Calculated properties

[r2SCAN] NaSc2Al7C7 [P-6m2]: cell volume = 205.2 Å³, number of atoms in the cell = 17, volume per atom = 12.07 Å³
[HSE06] CsRbNiCl5 [Imm2]: unit cell volume (16 atoms) = 524.2 Å³
[HSE06] RbKSe5 [Cm]: unit cell volume (14 atoms) = 434.8 Å³, volume per atom = 31.06 Å³
[EAM (force field)] Ni7Cu3 [C2/m]: unit cell volume (20 atoms) = 223.3 Å³
[HSEsol] BaSn5 [P6/mmm]: volume of the unit cell (6 atoms) = 172.2 Å³
[rev-vdW-DF2] NbMo3S3Se2Te3 [Pm]: conventional cell volume (Z = 1) = 267.5 Å³, volume per atom = 22.29 Å³
[PBEsol] LaB6 [Pm-3m]: volume of the conventional unit cell (Z = 1) = 70.53 Å³
[r2SCAN] BaGeB2S6 [P1]: unit-cell volume = 198.6 Å³, number of formula units Z = 1
[r2SCAN] BaY2WTe6 [P6_3/m]: unit cell volume (60 atoms) = 2267 Å³
[PBEsol] RbCa2Cl5 [Immm]: cell volume (Z = 2) = 420.9 Å³
[rVV10] Ca2OCl2 [P-3m1]: conventional cell volume (5 atoms) = 105.6 Å³, volume per atom = 21.12 Å³
[LDA] As2O2Se [I4/mmm]: volume of the conventional unit cell = 136.0 Å³, number of formula units Z = 2, volume per atom = 13.60 Å³
[PBEsol] fluorite EuF2: volume of the conventional unit cell (Z = 4) = 190.2 Å³, volume per atom = 15.85 Å³
[r2SCAN] SrNb2O5 [I4/mmm]: unit cell volume (Z = 16) = 1612 Å³
[PBEsol] Rb2Sn2O5 [P4/mmm]: volume of the conventional unit cell = 146.0 Å³, number of atoms in the cell = 9
[PBEsol] Sn2Ta2O7 [C2/m]: volume of the unit cell = 301.4 Å³, number of formula units Z = 2